First-principles data

[PBEsol] TiMo3B4 in Pmm2: lowest optical phonon at the zone centre (negative if imaginary) = 164.7 cm⁻¹, electron-phonon coupling constant λ = 0.416, electrons' mean free path at 300 K = 7.227 nm
[PET-OMat-S (machine-learned potential)] Rh4Ir in #166: lowest optical phonon at the zone centre (negative if imaginary) = 75.60 cm⁻¹
[SevenNet-l3i5 (machine-learned potential)] CoMo3 in #71, uniaxial strain ∥ [001]: -0.5%: lowest optical phonon at the zone centre (negative if imaginary) = 69.50 cm⁻¹
[PBEsol] NaRbBi2Te4 in C2: lowest optical phonon at the zone centre (negative if imaginary) = 20.52 cm⁻¹
[r2SCAN] Sr2ZnO2Br2 in C2/m, -1% biaxial strain in the (100) plane: lowest optical phonon at the zone centre (negative if imaginary) = 63.29 cm⁻¹, mean electronic relative permittivity = 3.525, long-wavelength refractive index (mean over directions) = 1.878
[PBEsol] Ti5Fe in #123: lowest optical phonon at the zone centre (negative if imaginary) = 92.89 cm⁻¹
[PBEsol] RhGaS in Pmn21, -2% uniaxial strain along [010]: lowest optical phonon at the zone centre (negative if imaginary) = 85.93 cm⁻¹
[r2SCAN] Ba2Ag2CoO2Se2 in #139 (remark: doubtful: it relaxed to a cell whose proportions differ from the given one's by over 8%): lowest optical phonon at the zone centre (negative if imaginary) = 49.10 cm⁻¹
[PBEsol] PdPtAgGa in I4/mmm, -1% biaxial strain in the (001) plane: lowest optical phonon at the zone centre (negative if imaginary) = 82.19 cm⁻¹
[PET-MAD-S 1.6 (machine-learned potential)] K2LaBiTe4 in #10: lowest optical phonon at the zone centre (negative if imaginary) = 34.59 cm⁻¹
[MACE-MPA-0 (machine-learned potential)] Ag2UO4 in #65: lowest optical phonon at the zone centre (negative if imaginary) = -43.63 cm⁻¹
[PET-MAD-S 1.6 (machine-learned potential)] Mg3Hg2ZnS6 in #156: lowest optical phonon at the zone centre (negative if imaginary) = 21.30 cm⁻¹, mean lattice thermal conductivity at 300 K = 2.772 W/(m K), lattice thermal conductivity across the c axis at 300 K = 3.829 W/(m K), lattice thermal conductivity along the c axis at 300 K = 0.659 W/(m K), mean lattice thermal conductivity at 300 K with a single isotope of each element = 2.863 W/(m K)